Q: What does HSE06 give for orthorhombic zinc silicon nitride (space group Pna2$_1$, #33)?
A: The HSE06 conduction-band complexity factor is 1, the minimum eigenvalue of the electron effective mass tensor at the HSE06 level is 0.34 m₀, the HSE06 conduction-band effective mass in the heavy-mass direction is 0.39 m₀, the minimum vertical separation between the two lowest conduction bands near the CBM (HSE06) is 1.9 eV, the assured HSE06 conduction-band complexity factor is 1 and the assured electron density-of-states effective mass (HSE06) is 0.35 m₀.